First-principles data

Crystal  Symmetry  System  Theory  Mean surface energy [J/m²]  Mean tensile surface stress averaged over directions [N/m]
Ca₈In₃  P1̄  (1 0 0) surface plane, Ca-terminated, with Ca and 2 In beneath and, on the other side, Ca-terminated, with Ca and Ca₂In₂ beneath  r2SCAN  0.64  0.6
NaBa₄Sb₃O₁₂  Im3̄m  (3 1 0) surface plane, terminated by O (out of 3 O), with O beneath and, on the other side, terminated by 2 O (out of 3 O), with Ba₂Sb₂O₂ beneath  r2SCAN  1.26  0.6